Calculated properties

r2SCAN predicts that Ba2Mg6AgAl in R-3m has a CIE 1976 lightness of 85, a CIE a* of 1, a colour coordinate b* of 0.00 and a chroma C* of 1.
r2SCAN+U predicts that orthorhombic V3F10 in Pmma has a net spin moment of 0.38 μB/atom.
r2SCAN+D3(BJ) gives C6H2B2Cl2O4 in P-1 (at 1 GPa) (remark: doubtful: two programs disagree under rVV10) a relative change in volume ΔV/V_0 of -7.106 %.
r2SCAN+U predicts that trigonal IrNiAgF6 in P-31c (at 300 K) has a κ_ph of 2.0 W/(m·K), a lattice thermal conductivity without isotope scattering of 2.0 W/(m·K), a lattice thermal conductivity including grain-boundary scattering (100 nm grains) of 1.7 W/(m·K), a lattice heat diffusivity of 0.80 mm²/s, a volumetric heat capacity at constant volume of 2.47 MJ/(m³ K) and a heat-capacity-weighted relative anharmonic linewidth (% of phonon frequency) of 2.9.
HSE06 gives the (102) surface of monoclinic Sn3In2S7 in P21/m (terminated by S over S and InSnS2, from the bulk band edges) a surface IP of 5.48 eV.
r2SCAN+rVV10 predicts that hexagonal KRbS2 in P-62m has a bulk modulus K of 21 GPa.
r2SCAN predicts that monoclinic Zn11RhSr in C2/m (remark: metallic, and in good metals electrons carry most of the heat) has a Pugh's ductility index (B/G) of 2.52, a v_l of 4.16 km s⁻¹, a shear wave velocity of 2.12 km s⁻¹, an average acoustic velocity of 2.38 km s⁻¹, a Debye temperature θ_D of 282 K and a minimum phonon thermal conductivity of 0.74 W/(m·K).
r2SCAN gives the (010) surface of orthorhombic LiSiB6 in Cmce an E_surf of 2.38 J/m².
band alignment in G0W0 (on r2SCAN's bands) gives the (001) surface of monoclinic Pb2RbI4Br in C2/m (remark: about 1.3 eV less on a face of like energy) a limiting driving force for water splitting at pH 7 on the most stable surface (G0W0) of 1.03 eV.
r2SCAN + SOC predicts that monoclinic RbZnH2Se2O6Br in P2/c has an energy separation of the spin-split valence bands of 0.00 meV, a spin-splitting coefficient α_VB of 0.00 eV Å, a conduction-band spin splitting Δ_c of 0.00 meV and a conduction-band spin-splitting coefficient α of 0.00 eV Å.
r2SCAN gives Y4GaSn3 in Pmm2 a shortest Ga–Sn distance of 2.82 Å, a shortest Sn–Sn distance of 2.97 Å, a shortest Y–Ga distance of 3.03 Å and a shortest Y–Sn distance of 3.09 Å.
r2SCAN+rVV10 predicts that orthorhombic copper germanate has a net spin moment of 0.00 μB/atom.
r2SCAN gives orthorhombic NiMg2Y in Cmcm a 4d orbital population per Y atom (occupied states) of 2.5, a normalized first moment of the occupied Y 4d projected density of states about E_F of -1.73 eV, a 3d orbital population per Ni atom (occupied states) of 9.0 and a normalized first moment of the occupied Ni 3d projected density of states about E_F of -1.69 eV.
HSE06 predicts that the (110) surface of chalcopyrite copper gallium telluride in I-42d (6.4 Å film) has a calculated minimum direct band gap of 1.228 eV. Experimentally, bulk CuGaTe2 (chalcopyrite, I-42d) has a band gap of 1.23 eV.
r2SCAN+U+rVV10 gives monoclinic TiCrF8 in P21 a calculated VBM–CBM gap of 1.30 eV.
r2SCAN+rVV10 predicts that P63/mcm Ti5Si3(0001) on a P63/mmc GaSe(0001) substrate (remark: this method failed a lab check: work of separation) has a work of separation W_sep of 1.69 J/m².
r2SCAN predicts that Co3Al2Si3 in P-1 has a net spin moment of 0.12 μB/atom.
r2SCAN predicts that triclinic HgK in P-1 has a formation enthalpy of -0.27 eV/atom. Experimentally, it has a formation enthalpy of -13.4 kcal/mol, or -0.291 eV/atom (triclinic, 298 K).
r2SCAN predicts that Sc4TaRu5 in P4/mmm has a plasma frequency of 5.65 eV, an rms band velocity at the Fermi level of 6.45 ×10⁵ m/s, a ρ_0λ product of 10.6 ×10⁻¹⁶ Ω m², a lowest plasma frequency ω_p of 4.73 eV, a maximum plasma frequency of 6.06 eV and an electrical resistivity times electron mean free path (ρ·λ) for transport along the best axis of 9.49 ×10⁻¹⁶ Ω m².
r2SCAN with HSE06 band edges gives a H interstitial defect in tetragonal scheelite BVO (in the growth that favours it most) a ΔE_f(q = +1) with the Fermi energy at the VBM of -1.33 eV, a ΔE_f(q = 0) with the Fermi energy at the VBM of 1.10 eV and a ΔE_f(q = -1) with the Fermi energy at the VBM of 5.00 eV.
r2SCAN gives monoclinic SnZnAsP in Cc (remark: signs depend on the cell's orientation) a piezoelectric charge coefficient d31 of 0.6 pC/N, a piezoelectric charge coefficient d32 of -0.5 pC/N, a piezoelectric charge coefficient d33 of 0.0 pC/N and a piezoelectric charge coefficient d35 of -0.2 pC/N.
r2SCAN predicts that ZrRh6Al5 in Cmmm (remark: metallic, and in good metals electrons carry most of the heat) has a Pugh's ductility index (B/G) of 2.66, a v_l of 6.08 km s⁻¹, a shear wave velocity of 3.04 km s⁻¹, an average acoustic velocity of 3.41 km s⁻¹, a Debye temperature θ_D of 422 K and a minimum phonon thermal conductivity of 1.2 W/(m·K).
HSE06 predicts that the (10-14) surface of rhombohedral SrZr4As6O24 in R-3 (terminated by O over Zr2O2, from the bulk band edges) has a surface IP of 8.67 eV.
r2SCAN predicts that trigonal SnLi2N2 in P-3m1 has an atomic volume of 10.0 Å3/atom.